{"formula": "rhombohedral calcium lanthanum titanium oxide Ca₂La₄Ti₅O₁₈", "sg": "R-3m, no. 166", "xc": "r2SCAN meta-GGA", "hole effective mass in the ab plane [mₑ]": 2.5, "m*h,∥c [mₑ]": 3.6}
{"formula": "monoclinic lithium vanadium molybdenum oxide LiVMoO₆", "sg": "Cm, no. 8", "xc": "r2SCAN meta-GGA", "effective mass of holes at 8° to the a-axis [mₑ]": 2.2, "hole effective mass at 8° from the normal to the ab plane [mₑ]": 3.5, "hole mass along the b-axis [mₑ]": 4.2}
{"formula": "monoclinic URbO₃F", "sg": "P2₁/m, no. 11", "xc": "r2SCAN meta-GGA", "hole mass along the b-axis [mₑ]": 4.6, "hole effective mass along the a axis [mₑ]": 5.7}
{"formula": "tetragonal dysprosium yttrium nitride DyYN₂", "sg": "P4/mmm, no. 123", "xc": "r2SCAN meta-GGA", "hole effective mass in the ab plane [mₑ]": 0.48, "m*h,∥c [mₑ]": 0.50}
{"formula": "monoclinic Rb₂ThAs₂O₈", "sg": "P2₁/c, no. 14", "xc": "r2SCAN meta-GGA", "hole eff. mass (6° from c) [mₑ]": 16, "hole mass along the b-axis [mₑ]": 24, "hole effective mass at 6° from the normal to the bc plane [mₑ]": 34}
{"formula": "Ra2B2O5", "sg": "P-1", "xc": "r2SCAN meta-GGA", "hole effective mass at 20° from the normal to the ab plane [mₑ]": 2.0, "hole effective mass mh* at 24° from [010] [mₑ]": 3.9, "effective mass of holes at 16° to the a-axis [mₑ]": 8.6}
{"formula": "orthorhombic MnGeO₄", "sg": "Cmmm, no. 65", "xc": "r2SCAN+U", "hole mass along the b-axis [mₑ]": 1.2, "m*h,∥c [mₑ]": 1.7, "hole effective mass along the a axis [mₑ]": 2.0}
{"formula": "rhombohedral indium gallium antimonide InGa₄Sb₅", "sg": "R3m, no. 160", "xc": "r2SCAN+rVV10", "hole effective mass in the ab plane [mₑ]": 0.26, "m*h,∥c [mₑ]": 1.6}
{"formula": "Ac2ScCrO6", "sg": "P21/c", "xc": "r2SCAN+U", "mh* (⊥ ab plane) [mₑ]": 3.4, "hole mass along the b-axis [mₑ]": 6.8, "hole effective mass along the a axis [mₑ]": 6.8}
{"formula": "monoclinic MgCuP₂O₇", "sg": "P2₁/c, no. 14", "xc": "r2SCAN meta-GGA", "hole mass 14° off [10−1] [mₑ]": 24, "hole mass 3° off [101] [mₑ]": 41, "hole mass along the b-axis [mₑ]": 42}
{"formula": "orthorhombic lithium strontium nitride LiSrN", "sg": "Pnma, no. 62", "xc": "r2SCAN meta-GGA", "hole effective mass along the a axis [mₑ]": 1.4, "m*h,∥c [mₑ]": 3.8, "hole mass along the b-axis [mₑ]": 11}
{"formula": "triclinic C₁₇H₁₃BrN₄O₂S", "sg": "P-1, no. 2", "xc": "r2SCAN+rVV10", "hole effective mass along the a axis [mₑ]": 3.6, "hole effective mass mh* at 3° from [010] [mₑ]": 30}
{"formula": "rhombohedral Ba₂AsAt", "sg": "R-3m, no. 166", "xc": "r2SCAN+rVV10", "hole effective mass in the ab plane [mₑ]": 3.4, "m*h,∥c [mₑ]": 8.4}
{"formula": "monoclinic C₄H₁₈B₁₀N₂", "sg": "C2/c, no. 15", "xc": "r2SCAN+rVV10", "hole effective mass at 12° from the normal to the bc plane [mₑ]": 1.7, "hole mass along the b-axis [mₑ]": 5.3, "hole eff. mass (12° from c) [mₑ]": 8.0}
{"formula": "Li2PbO3", "sg": "C2/c", "xc": "r2SCAN meta-GGA", "hole mass 2° off [101] [mₑ]": 1.0, "hole mass along the b-axis [mₑ]": 2.1, "m*h (∥ [10−1]) [mₑ]": 3.5}
{"formula": "monoclinic potassium promethium yttrium sulfide K₃PmY₂S₆", "sg": "C2/m, no. 12", "xc": "r2SCAN+rVV10", "hole mass along the b-axis [mₑ]": 0.68, "hole effective mass along the a axis [mₑ]": 0.68, "mh* (⊥ ab plane) [mₑ]": 3.6}